* Lu2Ga2P2SbAs [P2]: r²SCAN+rVV10 formation energy per atom -0.60 eV atom⁻¹
* TiWS2Se2 [P-3m1], -0.5% biaxial strain in the (0001) plane: HISS calculated VBM–CBM gap 0.00 eV
* Ba3Pd2As2 [Immm]: r²SCAN+rVV10 Vzz at the As nucleus -9.93 ×10²¹ V/m², EFG asymmetry parameter η at the As site 0.67, magnitude of e²qQ/h at the As site 74.6 MHz, highest As NQR frequency 40.0 MHz
* SrCaMgBi2 [Cmc21], for T = 300 K: r²SCAN+rVV10 v_median of heat carriers along the axis of largest κ 1.6 km s⁻¹, median lifetime of heat-carrying phonons along the direction of highest thermal conductivity 16 ps
* Ni2In3 [P-3m1]: r2SCAN λ × mean-squared phonon energy 44.4 meV², logarithmic average phonon frequency ω_log in r2SCAN, including any spin-orbit correction 14.6 meV
* Al5Si18C20PN4 [P1]: HSEsol formation energy per atom -0.48 eV atom⁻¹
* VNi2Al5 [I4/mmm]: r2SCAN vanadium 3d density of states at the Fermi energy per eV per vanadium atom 1.04, nickel 3d density of states at the Fermi energy per eV per nickel atom 0.32, aluminum 3p density of states at the Fermi energy per eV per aluminum atom 0.15
* NaAgInF6 [P42nm]: r2SCAN total magnetic moment per atom 0.00 Bohr magnetons per atom